| Crystal | Space group | Method | Remark | Result |
|---|---|---|---|---|
| tetragonal Fe₄TbGe₂ | P4₂/mnm | r2SCAN | - | maximum spin polarization of the current over all directions 0.00 %; largest altermagnetic splitting between spin-up and spin-down bands 0.00 eV; average altermagnetic spin splitting 0.000 eV; energy gain of the most stable altermagnetic configuration over the lowest non-altermagnetic one -60.3 meV per magnetic atom |
| orthorhombic VFeCuO₅ | Pnnm | r2SCAN | not an altermagnet | maximum spin polarization of the current over all directions 0.00 %; largest altermagnetic splitting between spin-up and spin-down bands 0.00 eV; average altermagnetic spin splitting 0.000 eV |